Computed values

When B₂Ru₅VW₂ (P4/mbm, #127) is calculated with DFT-r2SCAN, the total magnetic moment is 0.00 μB per formula unit.
We ran DFT-HSE06 on BaZn(CO3)F2 (P63/m) and found that its total magnetic moment is 0.00 μB per formula unit.
We ran DFT-r2SCAN on Cs2BrClF2 (Cmcm) and found that its total magnetic moment is 0.00 μB per formula unit.
We ran v2-sregTM on Ca₃FeRuSe₈ (R3m, #160) (remark: another spin order may be lower) and found that its total magnetic moment is 3.73 μB per formula unit.
When BiFeO₃ (P4mm, #99) is calculated with rev-vdW-DF2 (remark: not the ground state), the total magnetic moment is 4.70 μB per formula unit.
We ran DFT-r2SCAN on Al₂MgS₄ (Imma, #74) and found that its total magnetic moment is 0.00 μB per formula unit.
When Ba₂CuF₆ (Cmce, #64) is calculated with DFT-HSE06, the total magnetic moment is 1.00 μB per formula unit.
When CoFe₃Mn₂ (P4/mmm, #123) is calculated with DFT-PBEsol (remark: doubtful; another spin order may be lower), the total magnetic moment is 2.78 μB per formula unit.
When KNaCa2Gd4Al2Ti2O16 (Cmm2) is calculated with DFT-r2SCAN (remark: the magnetic order is undecided), the total magnetic moment is 0.00 μB per formula unit.
When La5SiTe4 (I4/m) is calculated with r²SCAN+rVV10, the total magnetic moment is 0.00 μB per formula unit.
We ran r²SCAN+rVV10 on BiClMgO₂ (P4mm, #99) and found that its total magnetic moment is 0.00 μB per formula unit.
We ran r²SCAN+rVV10 on MgTi2B2O2 (R-3m) and found that its total magnetic moment is 0.00 μB per formula unit.
When CsBaSb (Pnma) is calculated with r²SCAN+rVV10, the total magnetic moment is 0.00 μB per formula unit.
We ran PBEsol+SOC on Ca₄Co₃Ir₃Pb₂ (R3̄m, #166) (remark: another spin order may be lower) and found that its total magnetic moment is 3.77 μB per formula unit.
We ran DFT-PBEsol on Ag₂Ga₄HgSm₂Zn (C222, #21) (remark: another spin order may be lower) and found that its total magnetic moment is 11.64 μB per formula unit.
When BBe₅LiO₈Zn (P4̄2m, #111) is calculated with DFT-r2SCAN, the total magnetic moment is 0.00 μB per formula unit.
When BiCrGeO₅ (Pbam, #55) is calculated with r²SCAN+U+rVV10, the total magnetic moment is 0.00 μB per formula unit.
When MnN₃₂Si₁₅ (R3̄, #148) is calculated with DFT-r2SCAN (remark: the magnetic order is undecided), the total magnetic moment is 3.00 μB per formula unit.
When Ruddlesden-Popper Ba₃S₇Zr₂ (I4/mmm, #139) is calculated with DFT-PBE, the total magnetic moment is 0.00 μB per formula unit.
We ran r²SCAN+U+rVV10 on CdMn3I8 (R-3m) and found that its total magnetic moment is 0.00 μB per formula unit.
When K₂Te₂Zn (Ibam, #72) is calculated with DFT-r2SCAN, the total magnetic moment is 0.00 μB per formula unit.
When Cu₂MgTe₄V (I4̄2m, #121) is calculated with DFT-HSE06 (remark: another spin order may be lower), the total magnetic moment is 1.00 μB per formula unit.
We ran DFT-r2SCAN on Ir4ZnAl3 (Pmmm) and found that its total magnetic moment is 0.00 μB per formula unit.
We ran r²SCAN+rVV10 on CuIn₅Te₈ (I4̄m2, #119) and found that its total magnetic moment is 0.00 μB per formula unit.
When BF₄Li (I4₁/amd, #141) is calculated with PBE0, the total magnetic moment is 0.00 μB per formula unit.
We ran DFT-r2SCAN on Sc₂SnTe (Cmcm, #63) and found that its total magnetic moment is 0.00 μB per formula unit.
When AuCs₂N₃ (P4/mmm, #123) is calculated with DFT-r2SCAN, the total magnetic moment is 0.00 μB per formula unit.
When Cs2GeBr4 (I4/mmm) is calculated with DFT-r2SCAN, the total magnetic moment is 0.00 μB per formula unit.
When CMnMo (P2₁/c, #14) is calculated with DFT-r2SCAN, the total magnetic moment is 0.00 μB per formula unit.
When B₂BaHfO₆ (R3̄c, #167) is calculated with PBE0, the total magnetic moment is 0.00 μB per formula unit.
We ran DFT-PBE on B₂Co₇Fe₈Mn₂ (Cmmm, #65) and found that its total magnetic moment is 37.20 μB per formula unit.
We ran DFT-PBEsol on NbP2 (C2/m) and found that its total magnetic moment is 0.00 μB per formula unit.